Computed values

## V₂Ru₃Be (P3̄m1, trigonal)
r2SCAN results
net moment: 0.00 μB per formula unit

## MnZn₂ (I4₁/amd, tetragonal)
r2SCAN results
net moment: 0.00 μB per formula unit

## Ru₂CoPt₄Cu (P4/mmm, tetragonal)
PBEsol results
remark: another spin order may be lower
net moment: 3.81 μB per formula unit

## TaNbNi₁₄ (P4/mmm, tetragonal)
r2SCAN results
net moment: 4.74 μB per formula unit

## GaVSe4 (P-1)
HSE06 results
remark: another spin order may be lower
net moment: 0.58 μB per formula unit

## Lu₂Sc₂O₄(OH)₂Se (R3̄m, rhombohedral)
vdW-DF-cx results
net moment: 0.00 μB per formula unit

## BaSi(PO4)2 (C2/m)
r2SCAN results
net moment: 0.00 μB per formula unit

## Zn₄MoN₄ (P4̄2₁m, tetragonal)
r2SCAN results
net moment: 0.00 μB per formula unit

## LiGdTi₂O₆ (Pmc2₁, orthorhombic)
r2SCAN+U results
net moment: 0.00 μB per formula unit

## LuHBr₂ (P2₁/m, monoclinic)
r2SCAN+rVV10 results
net moment: 0.00 μB per formula unit

## η-carbide-type Mo₃Co₃N
r2SCANh results
net moment: 6.55 μB per formula unit

## MgCoF₄ (Cmmm, orthorhombic)
PBE+U results
remark: another spin order may be lower
net moment: 3.0 μB per formula unit

## La₃Ge₂N₆ (I4/mmm, tetragonal)
r2SCAN results
net moment: 0.00 μB per formula unit

## Mg₂Co₃Si (R3̄m, rhombohedral)
r2SCAN results
remark: the magnetic order is undecided
net moment: 0.00 μB per formula unit

## TiSiO₄ (F4̄3m, cubic)
HSE06 results
net moment: 0.00 μB per formula unit

## Yb₃O₄Br (Cmcm, orthorhombic)
r2SCAN+rVV10 results
net moment: 3.00 μB per formula unit

## CaNi3P6 (P2/m)
r2SCAN results
net moment: 0.00 μB per formula unit

## Mg₃Zn₁₅Ge₂F₄₀ (P1, triclinic)
r2SCAN results
net moment: 0.00 μB per formula unit

## Mn₅Si₃ (I4mm, tetragonal)
r2SCAN results
net moment: 0.00 μB per formula unit

## V₄GaGeC₂ (P6̄m2, hexagonal)
r2SCAN results
net moment: 0.00 μB per formula unit

## YCu₆Au₆ (Immm, orthorhombic)
r2SCAN results
net moment: 0.00 μB per formula unit

## Sc₃Bi₂N₂ (R3̄m, rhombohedral)
r2SCAN+D4 results
net moment: 0.00 μB per formula unit

## Tm2SnTe (I41/amd)
r2SCAN+rVV10 results
remark: 4f moments left out
net moment: 0.00 μB per formula unit

## Nd₂BC (C2/m, monoclinic)
optB86b-vdW results
remark: 4f moments left out
net moment: 0.00 μB per formula unit

## Fe3GeO4 (I-42m)
LDA results
remark: not the ground state
net moment: 12.00 μB per formula unit

## double perovskite Sr₂CoNbO₆ (Fm3̄m, cubic)
r2SCAN results
net moment: 0.00 μB per formula unit

## zincblende RuC
r2SCAN+rVV10 results
net moment: 0.00 μB per formula unit

## TlMnF6 (R-3)
PBEsol results
remark: another spin order may be lower
net moment: 3.13 μB per formula unit

## CaBiI (P2₁/m, monoclinic)
r2SCAN+rVV10 results
net moment: 0.00 μB per formula unit

## La3FeWO9 (P63)
r2SCAN results
net moment: 0.00 μB per formula unit

## AuCl₃ (P2₁/c, monoclinic)
r2SCAN+D4 results
net moment: 0.00 μB per formula unit

## LiLuTe₂ (P3̄m1, trigonal)
r2SCAN+rVV10 results
net moment: 0.00 μB per formula unit